{"formula": "CaSmCuO3Cl", "sg": "No. 129", "xc": "r²SCAN", "mean onsite force constant of the calcium atoms [N/m]": 87, "mean onsite force constant of the samarium atoms [N/m]": 233, "mean onsite force constant of the copper atoms [N/m]": 226, "mean onsite force constant of the oxygen atoms [N/m]": 161, "mean onsite force constant of the chlorine atoms [N/m]": 54}
{"formula": "Au2Pb3", "sg": "No. 194", "xc": "HSE", "DOS within ~0.2 eV of EF [states/eV per atom]": 0.439}
{"formula": "CoIr3", "sg": "No. 139", "case": "dilute Pb impurity", "xc": "r²SCAN", "Pb solution enthalpy [eV]": 2.19, "solution energy of Pb at the solubility limit [eV]": 2.19, "V(cell with one Pb solute) − V(pristine cell) [Å3]": 7.8}
{"formula": "Si", "sg": "No. 12", "case": "+3.6% biaxial strain in the (010) plane, other dimensions held", "xc": "HSE", "average electron effective mass [m_e]": 0.28, "measured": "unstrained Si (phase not stated): electron mass 0.19 m_e (smallest effective mass)"}
{"formula": "Sr3CrN3", "sg": "No. 176", "xc": "HSE06 + spin-orbit coupling", "intrinsic a-axis conductivity per unit relaxation time (σa/τ) at T = 300 K [×10¹⁸ per Ω m s]": 5.0, "intrinsic a-axis conductivity per unit relaxation time (σa/τ) at T = 600 K [×10¹⁸ per Ω m s]": 5.1, "intrinsic a-axis conductivity per unit relaxation time (σa/τ) at T = 900 K [×10¹⁸ per Ω m s]": 5.2, "σc/τ (undoped, 300 K) [×10¹⁸ per Ω m s]": 120, "σc/τ (undoped, 600 K) [×10¹⁸ per Ω m s]": 120, "σc/τ (undoped, 900 K) [×10¹⁸ per Ω m s]": 120}
{"formula": "Sr3ZnGe2O8", "sg": "No. 164", "xc": "r²SCAN", "principal EFG component Vzz at the Zn site [×10²¹ V/m²]": -1.58, "asymmetry parameter of the electric field gradient at Zn": 0.00, "Zn NQCC (absolute value) [MHz]": 4.65, "frequency of the uppermost Zn NQR line [MHz]": 1.40, "principal EFG component Vzz at the Ge site [×10²¹ V/m²]": -7.71, "asymmetry parameter of the electric field gradient at Ge": 0.00}
{"formula": "NiTa2O6", "sg": "No. 150", "xc": "r2SCAN+U and HSE06", "remark": "signs depend on the cell's orientation", "piezoelectric matrix element d11 (strain-charge form) [pC/N]": 0.3, "piezoelectric matrix element d14 (strain-charge form) [pC/N]": 6.0}
{"formula": "Ti3Ta2C4", "sg": "No. 12", "xc": "r²SCAN", "remark": "metallic, and in good metals electrons carry most of the heat", "Wiedemann–Franz electronic thermal conductivity at 300 K [W/(m K)]": 25, "Pugh ratio (K/G)": 1.51, "longitudinal speed of sound [km s⁻¹]": 7.07, "speed of sound (transverse waves) [km s⁻¹]": 4.19, "mean sound speed [km s⁻¹]": 4.64, "ΘD [K]": 611, "κ_min [W/(m K)]": 1.7}
{"formula": "BaLaGaO4", "sg": "No. 19", "case": "positive charge carriers (holes)", "xc": "r2SCAN + spin-orbit coupling", "maximum S²σ/τ at 300 K [×10¹⁰ W/(m K² s)]": 11, "maximum S²σ/τ at 600 K [×10¹⁰ W/(m K² s)]": 17, "maximum S²σ/τ at 900 K [×10¹⁰ W/(m K² s)]": 19}
{"formula": "GeBi2Se4", "sg": "R-3m", "case": "at 1.5 GPa", "xc": "r2SCAN+rVV10", "relative volume change [%]": -3.461}
{"formula": "WIrNi2", "sg": "No. 139", "xc": "GGA-PBEsol", "mean carrier speed at the Fermi energy [10⁵ m/s]": 3.249, "Hill shear modulus [GPa]": 124.6, "polycrystalline Young's modulus (Hill) [GPa]": 328.6, "second-order elastic constant C11 [GPa]": 441.3, "second-order elastic constant C12 [GPa]": 274.9, "second-order elastic constant C13 [GPa]": 233.0}
{"formula": "BaGe2O5", "sg": "No. 64", "xc": "r2SCAN, of the electrons alone, at long wavelengths", "n_max − n_min": 0.088, "refractive index (RI)": 1.941}